Calculations on Fe₄Pt₅ (space group #139) with mBEEF yield a volume of the unit cell of 247.5 Å³ and a number of atoms in the cell of 18.